DFT results

With PBEsol+DMFT, we obtain for molybdenum monoarsenide (MoAs) (space group P$\bar{6}$m2, No. 187) a Sommerfeld coefficient γ of 2.382 mJ/(mol K²).
With DFT-r2SCAN, we obtain for La$_{3}$Pd$_{4}$Au$_{2}$ (space group C2/m, No. 12) a ΔE$_{hull}$ of 49 meV atom⁻¹, an E$_{coh}$ per atom of 4.73 eV/atom, a N(E$_{F}$) of 0.47 per eV per atom, a bare linear specific-heat coefficient γ$_{b}$ of 9.99 mJ/(mol K²), a calculated density of 9.92 g/cm3 and a formation energy with SOC of -0.837 eV/atom.
With PBEsol+DMFT, we obtain for SnVS$_{3}$Se (space group P3m1, No. 156) a Sommerfeld coefficient γ of 44.424 mJ/(mol K²).
With DFT-r2SCAN, we obtain for Y4N2Se2S (space group C2/m) an entropy of lattice vibrations at 50 K of 21.6 J/(mol K), an entropy of lattice vibrations at 100 K of 79.2 J/(mol K), an entropy of lattice vibrations at 200 K of 180.0 J/(mol K), an entropy of lattice vibrations at 298 K of 254.7 J/(mol K), an entropy of lattice vibrations at 600 K of 400.5 J/(mol K) and an entropy of lattice vibrations at 1000 K of 513.0 J/(mol K).
Calculations on Nb$_{2}$Pd (space group Fmmm, No. 69) with PBEsol+DMFT yield a Sommerfeld coefficient γ of 5.313 mJ/(mol K²).
Calculations on Ni$_{2}$CoSe$_{4}$ (space group Imma, No. 74) with DFT-r2SCAN yield a ΔE$_{hull}$ of 0.0 meV atom⁻¹, an E$_{coh}$ per atom of 3.82 eV/atom, a N(E$_{F}$) of 0.42 per eV per atom, a bare linear specific-heat coefficient γ$_{b}$ of 6.86 mJ/(mol K²) and a calculated density of 6.80 g/cm3.
Calculations on ZrNb$_{2}$Tc$_{3}$ (space group P4/mmm, No. 123) with DFT-r2SCAN yield a ΔE$_{hull}$ of 0.0 meV atom⁻¹, an E$_{coh}$ per atom of 6.66 eV/atom, a N(E$_{F}$) of 0.40 per eV per atom, a bare linear specific-heat coefficient γ$_{b}$ of 5.64 mJ/(mol K²) and a calculated density of 9.57 g/cm3.
With DFT-r2SCAN, we obtain for CaPd$_{7}$As$_{2}$ (space group I4/mmm, No. 139) a ΔE$_{hull}$ of 62 meV atom⁻¹, an E$_{coh}$ per atom of 4.14 eV/atom, a N(E$_{F}$) of 0.39 per eV per atom, a bare linear specific-heat coefficient γ$_{b}$ of 9.2 mJ/(mol K²) and a calculated density of 9.19 g/cm3.
With a learned potential, quasi-harmonic to first order, at constant pressure, without any electrons' part, on a structure that the potential relaxed and DFT didn't, we obtain for BaMn$_{2}$O(PO$_{4}$)$_{2}$ (space group C2, No. 5) a heat capacity at constant pressure at 300 K by a learned potential of 239 J/(mol K).
With PBEsol+DMFT, we obtain for the (110) facet of WRh (space group P4/mmm, No. 123) (11.6 Å film) a Sommerfeld coefficient γ of 4.132 mJ/(mol K²).
Calculations on SrIr$_{2}$Zn$_{2}$B (space group P4/mmm, No. 123) with DFT-r2SCAN yield a ΔE$_{hull}$ of 10 meV atom⁻¹, an E$_{coh}$ per atom of 4.70 eV/atom, a N(E$_{F}$) of 0.37 per eV per atom, a bare linear specific-heat coefficient γ$_{b}$ of 5.22 mJ/(mol K²), a calculated density of 10.24 g/cm3 and a formation energy with SOC of -0.490 eV/atom.
With r2SCAN, harmonic, at constant volume, we obtain for Rb3W2Si2N8 (space group P-4m2) a C$_{v}$ (r2SCAN, harmonic, T = 298 K) of 276 J/(mol K).
With PBEsol+DMFT, we obtain for TiPdHg$_{2}$ (space group P4/mmm, No. 123) (remark: not the ground state) a Sommerfeld coefficient γ of 38.068 mJ/(mol K²).
Calculations on Ir$_{2}$Co$_{8}$NiPt (space group C2, No. 5) with PBEsol+DMFT yield a Sommerfeld coefficient γ of 129.6 mJ/(mol K²).
Calculations on Ca$_{2}$TiSn$_{2}$O$_{8}$ (space group C2/m, No. 12) with DFT-r2SCAN yield an entropy of lattice vibrations at 50 K of 13 J/(mol K), an entropy of lattice vibrations at 100 K of 55 J/(mol K), an entropy of lattice vibrations at 200 K of 153 J/(mol K), an entropy of lattice vibrations at 298 K of 243 J/(mol K), an entropy of lattice vibrations at 600 K of 439 J/(mol K) and an entropy of lattice vibrations at 1000 K of 598 J/(mol K).
With r2SCAN+rVV10, we obtain for amorphous Sn45Al28In27 oxide (remark: a learned potential made the glass) a S$_{vib}$(300 K) of 2.24 k_B per atom and an energy of zero-point motion of 72.3 meV atom⁻¹.